Calculated properties

DFT (r2SCAN) run on NbTi3O8 [P2/m] finished: unit cell volume = 129.1 Å³, number of formula units Z = 1
optB88-vdW run on tetragonal FeTe [P4/nmm] finished: volume of the unit cell (Z = 2) = 91.76 Å³
PET-OMat-S (machine-learned potential) run on GaInHgTe4 [Aem2] finished: unit cell volume (Z = 4) = 990.6 Å³
DFT (r2SCAN) run on V2Mn [I41/amd] (remark: doubtful) finished: cell volume (12 atoms) = 165.1 Å³